SevenNet-l3i5 (machine-learned potential) gives K2NiF4 in I4/mmm a conventional cell volume (14 atoms) of 220.4 Å³. LDA predicts that TiMo2Al in Fm-3m, #225 has a conventional cell volume (Z = 4) of 236.3 Å³. r2SCAN gives Mn2CoSb2 in Ibam, #72 a conventional cell volume (Z = 4) of 384.8 Å³. r2SCAN gives SrSiP2 in I-42d a conventional cell volume (16 atoms) of 367.5 Å³. PET-OMAD-S (machine-learned potential) gives RhSb in Pnma a conventional cell volume of 145.9 Å³ and a number of atoms in the cell of 8. MACE-MPA-0 (machine-learned potential) predicts that Ta2CN in Cm has a conventional cell volume (32 atoms) of 360.1 Å³. r2SCAN predicts that Ta10Ni3Ge3 in Fmm2, #42 has a conventional cell volume of 1014 Å³ and a number of formula units Z of 4. PET-OMat-S (machine-learned potential) predicts that Cu in Fm-3m has a conventional cell volume (4 atoms) of 47.13 Å³. r2SCAN gives lithium tetrachlorogallate in P21/c, #14 a conventional cell volume (Z = 4) of 593.3 Å³. EAM (force field) gives Pt2AuCu2Pd3 in C2/m, #12 a conventional cell volume (16 atoms) of 227.2 Å³ and a volume per atom of 14.20 Å³. PBE+D3 predicts that ordered CdS0.75Se0.25 in Amm2, #38 has a conventional cell volume of 422.4 Å³ and a number of atoms in the cell of 16. SevenNet-0 (machine-learned potential) gives HfTi3O8 in P-4m2, #115 a conventional cell volume of 125.0 Å³, a number of formula units Z of 1 and a volume per atom of 10.41 Å³. MACE-MPA-0 (machine-learned potential) gives Ca3AlN3 in P4/mmm, #123 a conventional cell volume of 115.6 Å³ and a number of formula units Z of 1. M06-SX gives PdSn2 in Fm-3m, #225 a conventional cell volume of 270.2 Å³ and a number of formula units Z of 4. PBEsol predicts that Sc3CdN in Pm-3m has a conventional cell volume (5 atoms) of 86.20 Å³. HISS+SOC gives ordered TiCuSiAs0.5P0.5 in P4mm, #99 a conventional cell volume (8 atoms) of 110.9 Å³ and a volume per atom of 13.86 Å³. r2SCAN gives Ba3ZrTi2O9 in Pmm2, #25 a conventional cell volume (15 atoms) of 205.2 Å³. PBEsol gives Pd3CuAu4 in Cmmm a conventional cell volume of 245.9 Å³ and a number of atoms in the cell of 16. PBE+D3(BJ) gives TaWSe4 in P-6m2, #187 a conventional cell volume (Z = 1) of 123.3 Å³. GFN1-xTB (tight binding) predicts that NbMoS3Se in P3m1 has a conventional cell volume of 103.8 Å³, a number of atoms in the cell of 6 and a volume per atom of 17.30 Å³. r2SCAN gives Ta3WN4 in Imm2, #44 a conventional cell volume (Z = 2) of 170.6 Å³ and a volume per atom of 10.66 Å³. PBE predicts that ZrCd2 in I4/mmm has a conventional cell volume (Z = 2) of 128.7 Å³. LDA predicts that MgZn4CdHg4Se4Te6 in P1, #1 has a conventional cell volume of 558.7 Å³ and a number of formula units Z of 1. PBEsol gives InPS4 in I-4, #82 a conventional cell volume (Z = 2) of 278.9 Å³. r2SCAN predicts that nickel(IV) oxide in P2/m, #10 has a conventional cell volume (12 atoms) of 108.0 Å³ and a volume per atom of 9.000 Å³. r²SCAN+U gives Al2VF9 in P-3m1 a conventional cell volume of 150.7 Å³, a number of atoms in the cell of 12 and a volume per atom of 12.56 Å³. r2SCAN predicts that Hg2MoO5 in P-1, #2 has a conventional cell volume of 261.3 Å³ and a number of atoms in the cell of 16. revPBE+D3 gives C15 ytterbium dialuminide a conventional cell volume of 461.0 Å³, a number of formula units Z of 8 and a volume per atom of 19.21 Å³. r²SCAN+rVV10 predicts that NaSn2Se3 in C2/m, #12 has a conventional cell volume (Z = 4) of 605.0 Å³. OFR2 predicts that Pt3Pd2Cu in P-3m1 has a conventional cell volume (Z = 1) of 86.31 Å³. r2SCAN predicts that WFe2 in P63/mmc, #194 has a conventional cell volume (12 atoms) of 154.8 Å³ and a volume per atom of 12.90 Å³. PET-MAD-S 1.6 (machine-learned potential) predicts that Pd4Cd3Ag2 in Immm has a conventional cell volume of 302.9 Å³, a number of atoms in the cell of 18 and a volume per atom of 16.83 Å³.